DFT results

formula  symmetry  functional  energy of formation [eV per atom]
ordered Mg<sub>0.2</sub>Zn<sub>0.8</sub>Se  P3m1, #156  HSE06  -1.0
Sc<sub>3</sub>YC<sub>2</sub>Te<sub>2</sub>  P3m1, #156  r2SCAN  -1.0
Mn<sub>2</sub>CaP<sub>2</sub>  P-3m1, #164  r2SCAN  -1.0
Ti4MnRu3  P4/mmm  r2SCAN  -0.7